Calculated properties

At the r²SCAN+rVV10, harmonic level, B$_6$Sb (R-3m) shows a r2SCAN frequency of the lowest optical mode at Γ (negative values denote imaginary frequencies) of 173 cm-1, a highest optical phonon frequency at the Gamma point calculated with r2SCAN without LO/TO splitting of 982 cm-1, a lowest cell-doubling phonon frequency (r2SCAN, negative if imaginary) of 94 cm-1, a r2SCAN most negative phonon frequency (0 if no imaginary modes) of 0 cm-1, an upper limit of the r2SCAN phonon spectrum of 1000 cm-1 and a first moment of the normalized r2SCAN phonon density of states of 609 cm-1.